* NbVWMo3 [P2_1/m]: DFT (r2SCAN) principal EFG component Vzz at the Nb site 1.04 ×10²¹ V/m², (Vxx − Vyy)/Vzz at the Nb site 0.23, magnitude of CQ(Nb) 8.05 MHz, highest-frequency Nb NQR line 1.34 MHz, principal EFG component Vzz at the V site 0.56 ×10²¹ V/m², (Vxx − Vyy)/Vzz at the V site 0.37
* VO2 [Pnma]: r²SCAN+U principal EFG component Vzz at the V site 8.83 ×10²¹ V/m², (Vxx − Vyy)/Vzz at the V site 0.05, magnitude of CQ(V) 11.1 MHz, highest-frequency V NQR line 2.38 MHz